{"formula": "kalininite (zinc thiochromite)", "xc": "r2SCAN meta-GGA", "net moment per formula unit [μB]": 6.00}
{"formula": "alpha-Bi2O2(SeO3)", "xc": "r2SCAN+rVV10", "total spin moment [μB/formula unit]": 0.00}
{"formula": "WRu3Ga2", "sg": "C2/m", "xc": "r2SCAN meta-GGA", "net moment per formula unit [μB]": 0.00}
{"formula": "TiTeO4", "sg": "C2/c", "xc": "r2SCAN+D4", "net magnetic moment [μB/formula unit]": 0.00}